First-principles data

* Au2SnInSb (P3m1): GGA-PBEsol conventional cell volume (Z = 1) 119.3 Å³
* Nb$_{6}$SiC$_{2}$N$_{3}$ (Amm2): PET-MAD-S 1.6 (machine-learned potential) conventional cell volume 290.7 Å³, number of formula units Z 2